Compound	Space group	Theory	Result
LaYAg	Cmcm	r2SCAN	average QTAIM charge of La 1.11 e; average QTAIM charge of Y 0.55 e; average QTAIM charge of Ag -1.66 e
C10H10BCl3CuF4N2S2	P-1	r2SCAN+rVV10	average QTAIM charge of N -1.36 e; average QTAIM charge of H 0.22 e; average QTAIM charge of Cu 0.99 e; average QTAIM charge of B 2.52 e; average QTAIM charge of C 0.19 e; average QTAIM charge of S 0.18 e
CoRh2Pt5	Fmmm	r2SCAN	average QTAIM charge of Co 0.72 e; average QTAIM charge of Rh 0.20 e; average QTAIM charge of Pt -0.22 e
Rb3IBrF	C2/m	r2SCAN+rVV10	average QTAIM charge of Rb 0.84 e; average QTAIM charge of I -0.81 e; average QTAIM charge of Br -0.84 e; average QTAIM charge of F -0.89 e
AcCuSeS	P21/c	r2SCAN	average QTAIM charge of Cu 0.36 e; average QTAIM charge of Ac 2.03 e; average QTAIM charge of Se -1.08 e; average QTAIM charge of S -1.30 e
Li2ScSbO	P4/mmm	r2SCAN	average QTAIM charge of Li 0.88 e; average QTAIM charge of Sc 1.73 e; average QTAIM charge of Sb -1.91 e; average QTAIM charge of O -1.58 e
Li4Y3AsS8	R-3m	r2SCAN	average QTAIM charge of Li 0.91 e; average QTAIM charge of Y 2.01 e; average QTAIM charge of As 0.96 e; average QTAIM charge of S -1.33 e
La4BiNS2	Cmcm	r2SCAN+rVV10	average QTAIM charge of La 1.62 e; average QTAIM charge of Bi -1.69 e; average QTAIM charge of N -1.70 e; average QTAIM charge of S -1.54 e
Hf4Fe4Ge7	I4/mmm	r2SCAN	average QTAIM charge of Hf 1.41 e; average QTAIM charge of Fe 0.05 e; average QTAIM charge of Ge -0.83 e
Sc12Pt6Bi	Im-3	r2SCAN	average QTAIM charge of Sc 1.31 e; average QTAIM charge of Pt -2.23 e; average QTAIM charge of Bi -2.19 e
Rb3U3VS8	R-3m	r2SCAN+rVV10	average QTAIM charge of Rb 0.81 e; average QTAIM charge of U 2.03 e; average QTAIM charge of V 1.38 e; average QTAIM charge of S -1.24 e
Ir3Zn	Imm2	r2SCAN	average QTAIM charge of Ir -0.23 e; average QTAIM charge of Zn 0.70 e